Simulation summary

Crystal; Method; Result
cubic double perovskite Cs₂AgCrBr₆; r²SCAN+U+rVV10; separation of the two highest valence bands in the VBM spin channel 0.00 eV
SrHfO₃/Ba₀.₅Sr₀.₅Zr₀.₇₅Ti₀.₂₅O₃ heterojunction on a (001) Ba₀.₅Sr₀.₅Zr₀.₇₅Ti₀.₂₅O₃ substrate; a dielectric-dependent hybrid with spin–orbit coupling; "band offset VBM(first layer) − VBM(second layer) -0.281 eV; calculated energy gap of the first layer 6.431 eV; calculated energy gap of the second layer 4.444 eV"